Simulation summary

LiNi2FeO6 (space group R-3)
functional: r²SCAN+U
remark: the magnetic order is undecided
maximum magnetic moment on an individual atom: 3.99 μ_B
magnetization: 0.00 T
FM stabilisation energy against the most favourable competing order: 0.0 meV per magnetic atom

Ge4LiMn6Si2 (space group P6/mmm)
functional: PBE
maximum magnetic moment on an individual atom: 2.05 μ_B
magnetization: 0.80 T
absolute value of the spin polarization at EF: 33 %
FM stabilisation energy against the most favourable competing order: 22 meV per magnetic atom

O4UY (space group I4_1/amd)
functional: r2SCAN
maximum magnetic moment on an individual atom: 0.95 μ_B
magnetization: 0.15 T
FM stabilisation energy against the most favourable competing order: 4 meV per magnetic atom

HfCo3Be2 (space group P6/mmm)
functional: r2SCAN
remark: the magnetic order is undecided
maximum magnetic moment on an individual atom: 1.15 μ_B
magnetization: 0.00 T
absolute value of the spin polarization at EF: 0.0 %
FM stabilisation energy against the most favourable competing order: -3 meV per magnetic atom

Ca2Co3Fe2O10 (space group C2)
functional: r2SCAN
maximum magnetic moment on an individual atom: 3.80 μ_B
magnetization: 0.18 T
FM stabilisation energy against the most favourable competing order: -18 meV per magnetic atom

CaYTi2O6 (space group Imm2)
functional: r2SCAN
maximum magnetic moment on an individual atom: 0.35 μ_B
magnetization: 0.10 T
absolute value of the spin polarization at EF: 89 %
FM stabilisation energy against the most favourable competing order: 15 meV per magnetic atom

CuDy2Ge4O12 (space group P-1)
functional: r2SCAN
remark: 4f moments left out; the magnetic order is undecided
maximum magnetic moment on an individual atom: 0.71 μ_B
magnetization: 0.05 T
FM stabilisation energy against the most favourable competing order: 0.0 meV per magnetic atom

Cr3Cu5Fe2O10 (space group C2/m)
functional: HSE06
maximum magnetic moment on an individual atom: 4.04 μ_B
magnetization: 0.00 T
FM stabilisation energy against the most favourable competing order: -16 meV per magnetic atom

AuBiK (space group P6_3/mmc)
functional: r2SCAN
maximum magnetic moment on an individual atom: 0.11 μ_B
magnetization: 0.04 T
absolute value of the spin polarization at EF: 51 %
FM stabilisation energy against the most favourable competing order: 19.6 meV per magnetic atom

Li2EuS2 (space group P-3m1)
functional: r2SCAN
remark: the magnetic order is undecided
maximum magnetic moment on an individual atom: 6.83 μ_B
magnetization: 0.83 T
FM stabilisation energy against the most favourable competing order: 0.0 meV per magnetic atom

ScNbVB6 (space group P-6m2)
functional: r2SCAN
maximum magnetic moment on an individual atom: 0.82 μ_B
magnetization: 0.00 T
absolute value of the spin polarization at EF: 0.0 %
FM stabilisation energy against the most favourable competing order: -9 meV per magnetic atom

Cl2FTi (space group Immm)
functional: r2SCAN
maximum magnetic moment on an individual atom: 0.64 μ_B
magnetization: 0.00 T
FM stabilisation energy against the most favourable competing order: -24 meV per magnetic atom

F6FeMg (space group P2_1/c)
functional: r²SCAN+U
remark: the magnetic order is undecided
maximum magnetic moment on an individual atom: 3.31 μ_B
magnetization: 0.00 T
FM stabilisation energy against the most favourable competing order: -1 meV per magnetic atom

Co2O3 (space group C2/m)
functional: r²SCAN+U
maximum magnetic moment on an individual atom: 2.75 μ_B
magnetization: 0.00 T
FM stabilisation energy against the most favourable competing order: -148 meV per magnetic atom

Ir2Li2O7Sr (space group I4/mmm)
functional: r2SCAN
remark: the magnetic order is undecided
maximum magnetic moment on an individual atom: 0.78 μ_B
magnetization: 0.35 T
absolute value of the spin polarization at EF: 75 %
FM stabilisation energy against the most favourable competing order: 3 meV per magnetic atom

KU2Se6 (space group Immm)
functional: r²SCAN+rVV10
remark: the magnetic order is undecided
maximum magnetic moment on an individual atom: 2.01 μ_B
magnetization: 0.20 T
absolute value of the spin polarization at EF: 29 %
FM stabilisation energy against the most favourable competing order: 0.0 meV per magnetic atom

KWOF2 (space group I212121)
functional: r²SCAN+rVV10
maximum magnetic moment on an individual atom: 1.04 μ_B
magnetization: 0.00 T
FM stabilisation energy against the most favourable competing order: -408.9 meV per magnetic atom

Yb2MnSe4 (space group Fd-3m)
functional: r2SCAN
remark: the magnetic order is undecided
maximum magnetic moment on an individual atom: 4.25 μ_B
magnetization: 0.37 T
absolute value of the spin polarization at EF: 55 %
FM stabilisation energy against the most favourable competing order: 0.0 meV per magnetic atom

B2 MnRh
functional: r2SCAN
remark: the magnetic order is undecided
maximum magnetic moment on an individual atom: 3.89 μ_B
magnetization: 0.00 T
absolute value of the spin polarization at EF: 0.0 %
FM stabilisation energy against the most favourable competing order: -1 meV per magnetic atom
lab value: MnRh (tetragonal CuAu (L1_0) type, P4/mmm): ordered moment = 2.3 μB (for Mn, 77 K, neutron diffraction)

ClIMn (space group Pmn2_1)
functional: r²SCAN+U+rVV10
maximum magnetic moment on an individual atom: 4.48 μ_B
magnetization: 0.00 T
FM stabilisation energy against the most favourable competing order: -23 meV per magnetic atom

H2OV2 (space group C2/m)
functional: r2SCAN
maximum magnetic moment on an individual atom: 1.69 μ_B
magnetization: 0.00 T

FeSi2W2 (space group Immm)
functional: r2SCAN
remark: the magnetic order is undecided
maximum magnetic moment on an individual atom: 0.81 μ_B
magnetization: 0.10 T
absolute value of the spin polarization at EF: 27 %
FM stabilisation energy against the most favourable competing order: 1 meV per magnetic atom

Ag2FeSe4Sn (space group I-42m)
functional: r2SCAN
maximum magnetic moment on an individual atom: 3.32 μ_B
magnetization: 0.00 T
FM stabilisation energy against the most favourable competing order: -17 meV per magnetic atom

CFGd2 (space group R-3m)
functional: r2SCAN
remark: the magnetic order is undecided
maximum magnetic moment on an individual atom: 7.00 μ_B
magnetization: 2.51 T
absolute value of the spin polarization at EF: 22 %
FM stabilisation energy against the most favourable competing order: 4 meV per magnetic atom